Computed values

Compound	Space group	Method	Result
C7H12Cl6N6O6	C2	r2SCAN+rVV10	linear pressure coefficient of Eg -120 meV/GPa; calculated hydrostatic deformation potential of the gap (dE_g/dlnV) 1.97 eV; calculated hydrostatic deformation potential of the lowest direct gap (dE/d ln V) 1.91 eV; bulk modulus B 16.4 GPa
Al(NH3)PO4	P3	r2SCAN+rVV10	mean atomic volume 11.4 A^3/atom
cobalt(II) carbonate (CoCO3)	R-3c	r2SCAN+U	average linear TEC at T = 100 K 4.4 ppm/K; average linear TEC at T = 200 K 8.6 ppm/K; average linear TEC at T = 300 K 10.2 ppm/K; average linear TEC at T = 400 K 11.0 ppm/K; average linear TEC at T = 500 K 11.5 ppm/K; average linear TEC at T = 700 K 12.0 ppm/K
NaCm(SO4)2	P-1	r²SCAN	number of electrons in occupied 2p states per O atom 4.8; band center ε_2p − E_VBM of occupied O states -3.08 eV